Simulation summary

Within r²SCAN, CsKPbF6 (space group P312) is found to have an electron effective mass of 1.60 m_e. BaCaCdPAs (space group Cmc2$_{1}$) was studied in GGA-PBEsol, where its calculated smallest direct gap equals 0.917 eV. PdAl5 (space group I4/mcm) was studied in r²SCAN, where its unscreened plasma energy of free electrons equals 4.49 eV, its least unscreened plasma energy over polarisations equals 3.58 eV, its lowest plasmon equals 16.46 eV, its plasmonic quality −ε1/ε2 at 633 nm equals 0.09, its sunlight absorbed by an opaque piece equals 33 % and its daylight through a 10 nm film equals 11 %. Within r²SCAN+U, K$_{4}$Mn$_{3}$F$_{10}$ (space group I4/mmm) is found to have an energy above hull of 0.0 meV/atom and a density of 3.23 g/cm³. Within r²SCAN, SiO$_{2}$ (space group Cmc2$_{1}$) is found to have an electron effective mass of 0.61 m_e. Experimentally, SiO2 (amorphous) has an electron mass of 0.5 m_e (film, tunnelling effective mass, thermally grown thin oxide, Fowler-Nordheim tunnelling). Within r²SCAN+U+rVV10, Cs$_{2}$CrCl$_{4}$F$_{2}$ (space group C2/m) is found to have a quadrupole coupling size (Cr) of 31.8 MHz, a highest NQR line (Cr) of 16.7 MHz, a field gradient Vzz (Cl) of 14.7 ×10²¹ V/m², a field gradient's asymmetry (Cl) of 0.10, a quadrupole coupling size (Cl) of 29.1 MHz and a highest NQR line (Cl) of 14.6 MHz. Within r²SCAN, CsNiPu$_{2}$S$_{4}$ (space group Cmcm) is found to have a field gradient Vzz (Cs) of 6.14 ×10²¹ V/m², a field gradient's asymmetry (Cs) of 0.80, a quadrupole coupling size (Cs) of 0.509 MHz, a highest NQR line (Cs) of 0.102 MHz, a field gradient Vzz (Ni) of -7.25 ×10²¹ V/m² and a field gradient's asymmetry (Ni) of 0.79. Within r²SCAN, SrTiAsF (space group P4/nmm) is found to have an elastic constant (C11) of 117 GPa, an elastic constant (C12) of 48.7 GPa, an elastic constant (C13) of 43.3 GPa, an elastic constant (C33) of 100 GPa, an elastic constant (C44) of 41.4 GPa and an elastic constant (C66) of 43.1 GPa. Cu$_{2}$InGaSe$_{2}$S$_{2}$ (space group Fmm2) (uniaxial strain ε = -1.5% along [010]) was studied in SevenNet-0 (machine-learned potential), where its lowest optical phonon at the zone centre (negative if imaginary) equals 56.43 cm⁻¹. Sc$_{4}$GeTe$_{3}$ (space group Cmmm) was studied in r²SCAN, where its resistivity at 300 K (a) equals 38 μΩ cm, its resistivity at 300 K (b) equals 36 μΩ cm and its resistivity at 300 K (c) equals 31 μΩ cm. Within HSE, a chromium substitutional on zinc (CrZn) in HgZnSe$_{2}$ (space group Pna2$_{1}$) is found to have a transition level above valence band (+1/0) of 0.52 eV and a transition level below conduction band (+1/0) of 0.55 eV. Ba2Ca2Sb2S (space group I4/mmm) was studied in r²SCAN + spin-orbit coupling (remark: The undoped crystal's own electrons and holes change the coefficient by 10 μV/K or more up to 10¹⁸ per cm³ at 900 K, and the second set's often at heavier doping and lower temperature too. Those values hang on the gap, and on giving electrons and holes the same relaxation time. r2SCAN usually makes a gap too narrow. HSE06 gives these bands a gap of 0.88 eV), where its undoped Seebeck coefficient with scattering by density of states (600 K) equals -388 μV/K and its undoped Seebeck coefficient with scattering by density of states (900 K) equals -301 μV/K. Within r²SCAN + spin-orbit coupling, holes in the valence band of NaAuO$_{2}$ (space group Cmcm) is found to have a Seebeck coefficient at 900 K (doping 1e+18 per cm³) of 813 μV/K, a Seebeck coefficient at 900 K (doping 1e+19 per cm³) of 620 μV/K, a Seebeck coefficient at 900 K (doping 1e+20 per cm³) of 423 μV/K and a Seebeck coefficient at 900 K (doping 1e+21 per cm³) of 233 μV/K. TiTaW2Mo4 (space group R-3m) was studied in r²SCAN, where its lattice constant a equals 4.482 Å, its lattice constant c equals 21.95 Å, its density equals 12.79 g/cm³ and its mean distance to the nearest neighbour equals 2.729 Å. Within r²SCAN+rVV10, cubic AlAs(110) deposited on sulvanite-type Cu$_{3}$VSe$_{4}$(110) is found to have a work of separation of 0.87 J/m², a shortest distance across of 2.30 Å and an interface dipole of 0.48 eV. YNiB$_{2}$ (space group Amm2) (under 2 GPa) was studied in GGA-PBEsol, where its volume equals 13.1 Å³/atom. Within r²SCAN, the 193Ir Mössbauer effect in VIr$_{2}$Pd (space group Amm2) is found to have a mean isomer shift against Ir metal of 0.72 mm/s. Within r²SCAN, NaFeO$_{6}$Br (space group P312) (using the NaFeO$_{6}$I cell parameters) is found to have a largest spin moment on one atom of 1.843 μB. RbKZrO3 (space group C2/c) was studied in r²SCAN + spin-orbit coupling, where its valence spin splitting equals 0.00 meV, its valence spin splitting coefficient α equals 0.00 eV Å, its conduction spin splitting equals 0.00 meV and its conduction spin splitting coefficient α equals 0.00 eV Å. Pd$_{2}$PtAgAu$_{4}$ (space group P4/mmm) was studied in r²SCAN, where its states at the Fermi level per eV per atom of its element (Pd 4d) equals 0.43, its states at the Fermi level per eV per atom of its element (Pt 5d) equals 0.56, its states at the Fermi level per eV per atom of its element (Ag 4d) equals 0.053 and its states at the Fermi level per eV per atom of its element (Au 5d) equals 0.12. The (110) surface of Cu4CdZnSn2S8 (space group P-42m) (ending in half a plane of Cu4S4 over CdZnSn2S4, from the bulk band edges) was studied in r²SCAN, where its surface ionization energy equals 5.40 eV. An oxygen substitutional on phosphorus (OP) in HgPbP$_{14}$ (space group Pnma) (Wyckoff 8d, x = 0.14, y = 0.05, z = 0.14, optimal growth conditions for forming this defect) was studied in r²SCAN with HSE06 band edges, where its formation energy with Fermi level at valence band top (charge +1) equals 0.51 eV, its formation energy with Fermi level at valence band top (charge 0) equals 2.43 eV and its formation energy with Fermi level at valence band top (charge -1) equals 3.48 eV. Within r²SCAN, TiWPtCu (space group Pm) is found to have a volume of 14.8 Å³/atom. AlAsSe3 (space group C2/m) was studied in DD-PBE0, where its calculated widest gap near the Fermi level equals 1.478 eV and its calculated gap between filled and empty levels equals 1.478 eV. FrMn(SeO$_{4}$)$_{2}$ (space group C2/m) was studied in HSE, where its calculated least direct gap equals 2.79 eV and its calculated band gap with spin-orbit coupling equals 2.79 eV. Within r²SCAN+D3(BJ), Mo$_{2}$S$_{2}$SeTe (space group Cm) is found to have a lowest optical phonon at the zone centre (negative if imaginary) of 110.2 cm⁻¹. Rb2NaScBr6 (space group I4/m) was studied in r²SCAN+rVV10, where its formation energy equals -1.98 eV/atom. Ca$_{2}$Mg$_{3}$Pd$_{4}$ (space group Cmce) was studied in r²SCAN, where its colour CIELAB (L*) equals 82, its colour CIELAB (a*) equals 1, its colour CIELAB (b*) equals 9 and its colour CIELAB (C*) equals 9. U$_{4}$Os$_{7}$Si$_{6}$ (space group Im$\bar{3}$m) was studied in r²SCAN, where its volume equals 16.3 Å³/atom. HfSi (space group F$\bar{4}$3m) was studied in HSEsol, of the electrons alone, at long wavelengths, where its birefringence equals 0.000 and its refractive index equals 4.254. Within rev-vdW-DF2, cubic perovskite KNiF$_{3}$ is found to have a formation energy of -2.31 eV/atom. Within HSE, C on O's site next to Cl on O's site in monoclinic ZrO2 (space group P21/c) (remark: the host may rearrange around C_O–Cl_O(+7); C_O–Cl_O(+7) may not be converged; a level of C_O–Cl_O may be missing; shallow levels aren't counted) is found to have a highest stable charge of 7 e.